At the r²SCAN level, cubic TiCrRhZn (space group No. 216) shows a magnetic moment of 3.0 μB/formula unit. According to r2SCAN+rVV10, tetragonal Cs₂AuBr₅ (space group No. 107) has a net magnetic moment of 0.00 μB per formula unit. At the r²SCAN level, rhombohedral GdCoO₃ (space group No. 167) shows a magnetic moment of 0.00 μB/formula unit. According to HSE, triclinic Na₁₂Co₄NbO₄(CO₃)₄(PO₄)₃ (space group No. 1) (remark: the magnetic order is undecided) has a net magnetic moment per f.u. of 0.00 μB. At the r2SCAN+rVV10 level, gamma-CsPbI₃ (space group No. 62) shows a magnetic moment per formula unit of 0.00 μB. According to r²SCAN, orthorhombic Na₂NiSe₂ (space group No. 36) has a magnetic moment per formula unit of 0.00 μB. At the GGA-PBE level, Heusler FeCo₂Ge (space group No. 225) shows a magnetic moment of 5.44 μB per formula unit. At the v2-sregTM level, MnFeB8 (space group P2/m) shows a magnetic moment of 0.49 μB/formula unit. At the r²SCAN level, LiPrHoAl (space group F-43m) (remark: 4f moments left out) shows a net moment per formula unit of 0.00 μB. At the GGA-PBEsol level, cubic MnPtSb (space group No. 215) (remark: another spin order may be lower) shows a magnetic moment per formula unit of 3.90 μB. At the r²SCAN level, tetragonal YSc₄Mg₁₅ (space group No. 123) shows a net magnetic moment of 0.00 μB/formula unit. According to r2SCAN+rVV10, rhombohedral LaFeI₃Cl₃ (space group No. 146) has a net moment of 0.00 μB/formula unit. According to r²SCAN, monoclinic RbNaMgO₂ (space group No. 15) has a total spin moment per formula unit of 0.00 μB. According to HSE, VFeBr6 (space group R3) (remark: not the ground state) has a net magnetic moment of 7.00 μB per formula unit. According to HSE03, tetragonal TiMnIrRu (space group No. 131) (remark: another spin order may be lower) has a total magnetic moment of 4.15 μB/formula unit. At the GGA-PBEsol level, Ru3Ga (space group Fm-3m) (remark: another spin order may be lower) shows a magnetic moment per formula unit of 1.29 μB. At the GGA-PBE level, orthorhombic Co₉Rh (space group No. 38) (remark: another spin order may be lower) shows a net magnetic moment of 15.57 μB/formula unit. At the r2SCAN+rVV10 level, chalcopyrite LiInTe₂ shows a total magnetic moment of 0.00 μB per formula unit. According to HSE, In2SbP (space group I-42d) has a magnetic moment of 0.00 μB/formula unit. According to r²SCAN, monoclinic LaCrAl₁₁ (space group No. 12) has a net magnetic moment of 0.00 μB per formula unit. According to r²SCAN, Ca2Pt3 (space group Cmce) has a total magnetic moment of 0.00 μB/formula unit. At the GGA-PBEsol level, tetragonal Fe₂Ru₄InGa (space group No. 123) (remark: another spin order may be lower) shows a net magnetic moment of 6.33 μB per formula unit. According to r2SCAN+rVV10, ScZrGe2 (space group P2/c) has a magnetic moment of 0.00 μB/formula unit. At the r²SCAN level, tetragonal Ta₄CoAs (space group No. 97) shows a net magnetic moment of 0.00 μB/formula unit. According to HSE06+D3, hexagonal HfI₂ (space group No. 194) has a net magnetic moment of 0.00 μB/formula unit. According to r2SCAN+rVV10, MnS (space group P-3m1) has a net magnetic moment of 0.00 μB per formula unit. According to r2SCANh, Sr2SnSiO6 (space group Fm-3m) has a total magnetic moment per formula unit of 0.00 μB. At the r²SCAN level, hexagonal Sc₂AlHf₂N₃ (space group No. 194) (remark: the magnetic order is undecided) shows a net magnetic moment per f.u. of 0.4 μB. According to GGA-PBEsol, SmRuGe (space group P4/nmm) (remark: 4f moments left out) has a magnetic moment of 0.00 μB/formula unit. According to r2SCAN+rVV10, cubic K₂RuH₆ (space group No. 225) (remark: the magnetic order is undecided) has a magnetic moment per formula unit of 0.00 μB. At the r²SCAN level, rhombohedral ZnTaN₂ (space group No. 160) (remark: the magnetic order is undecided) shows a total magnetic moment of 0.71 μB per formula unit. At the GGA-PBE level, orthorhombic HfWTi₂O₈ (space group No. 35) (remark: another spin order may be lower) shows a net magnetic moment of 1.89 μB/formula unit.